First-principles data

Formula & Symmetry & Case & Functional & Result \\
\hline
C11H12O4 & P-1, #2 & - & r2SCAN+rVV10 shifted to the HSE06 gap & refractive index n at 30° from [010] (λ = 589 nm) 1.55; refractive index at 589 nm at 51° to the c axis 1.79; real part of the refractive index at 589 nm with the electric field 37° off the a axis 1.85 \\
Sc2CoCu & Fm-3m & - & r2SCAN + SOC & μ_orb of Co (spins ∥ c) 0.049 μ_B; Co orbital magnetic moment (spin quantization axis along a) 0.047 μ_B \\
InScSe2 & R-3m, #166 & (10-14) slab, slab: large & the study of adsorption in HSE06+D4 (starting from r2SCAN+rVV10's structures) & HSE06-D4 Ead of H 1.27 eV \\
N12P6TeZn4 & I-43m, #217 & (211) slab, terminated by a half layer of N over 2 P, from the bulk band edges & r2SCAN & CBM depth below vacuum 2.0 eV \\